First-principles data

C16H15F6N2P (P-1) | r2SCAN+rVV10 | electrons per atom (filled shells, C 2p) 2.8 | band centre from the valence band top (filled shells, C 2p) -4.34 eV | electrons per atom (filled shells, H 1s) 0.7 | band centre from the valence band top (filled shells, H 1s) -5.55 eV | electrons per atom (filled shells, P 3p) 0.8 | band centre from the valence band top (filled shells, P 3p) -7.75 eV
strontium tin telluride (SrSn2Te3) (P-3m1) | r2SCAN+SOC | valence spin splitting 0.00 meV | valence spin splitting coefficient α 0.00 eV Å | conduction split off energy 0.43 eV | conduction spin splitting 0.00 meV | conduction spin splitting coefficient α 0.00 eV Å
InAl3P2Sb2 (R3m) | DFT (PBEsol) | energy of formation -0.2 eV per atom
RePt2 intermetallic (Cmcm) | r2SCAN meta-GGA | density of states within about 0.2 eV of the Fermi level 0.618 states/eV per atom
magnesium scandium rhodium oxide (MgScRhO4) (Imma) | r2SCAN meta-GGA | bulk modulus 167 GPa
La2PdCu3 intermetallic (Pmm2) | DFT (PBEsol) | resistivity at 300 K 30 μΩ cm
gallium aluminum oxide (Ga2Al4O9) (P-3c1), at 600 K | r2SCAN meta-GGA | lattice thermal conductivity 7.2 W/(m K) | isotopically pure lattice thermal conductivity 7.3 W/(m K) | lattice thermal conductivity in 100 nm grains 5.4 W/(m K) | lattice thermal diffusivity 1.7 mm²/s | isochoric heat capacity 4.17 MJ/(m³ K) | heat capacity weighted anharmonic linewidth percent of frequency 2.5
Cd5Se4S (P3m1) | r2SCAN meta-GGA | energy of formation -0.8 eV per atom
cuprostibite (dicopper antimonide), holes | r2SCAN+SOC (remark: The undoped crystal's own electrons and holes change the coefficient by 10 μV/K or more up to 10²¹ per cm³ at 300 K, up to 10²¹ at 600 K and up to 10²¹ at 900 K, and the second set's often at heavier doping and lower temperature too. Those values hang on the overlap, and on giving electrons and holes the same relaxation time. r2SCAN can close a real gap) | highest power factor over relaxation time (300 K) 0.28 ×10¹⁰ W/(m K² s) | highest power factor over relaxation time (600 K) 0.95 ×10¹⁰ W/(m K² s) | highest power factor over relaxation time (900 K) 2.3 ×10¹⁰ W/(m K² s)
Sc3Rh2IrSn3 (P-62m) | r2SCAN meta-GGA | field gradient Vzz (Sc) 0.74 ×10²¹ V/m² | field gradient's asymmetry (Sc) 0.49 | quadrupole coupling size (Sc) 3.94 MHz | highest NQR line (Sc) 0.824 MHz | field gradient Vzz (Rh) 15.9 ×10²¹ V/m² | field gradient's asymmetry (Rh) 0.00
HfAu2Zn (P4/mmm) | r2SCAN meta-GGA | states at Fermi level with spin-orbit coupling 0.43 per eV per atom
rubidium thallium neptunium selenide (Rb2TlNpSe4) (P2/m), Np-237 Mossbauer data | r2SCAN+rVV10 | isomer shift against NpAl2 (Np) 6 mm/s
ordered AlSb0.5As0.5 (I-42d) | r2SCAN+rVV10 with independent particles and HSE06's gap, at long wavelengths | long-wave birefringence by independent particles 0.005 | long-wave refractive index by independent particles 3.02
stannous chloride (C2/m), +2.4% biaxial strain in the (100) plane, other dimensions held | DFT-LDA | lowest optical phonon at the zone centre (negative if imaginary) 26.18 cm⁻¹
MgGeZnSe3 (P3m1), at 1 GPa | DFT (PBEsol) | volume 20 Å³ per atom
iron tin chloride (Fe2SnCl6) (C2/m) | r2SCAN+U | energy above hull 27 meV/atom | density 3.34 g/cm³ | formation energy with spin-orbit coupling -1.151 eV/atom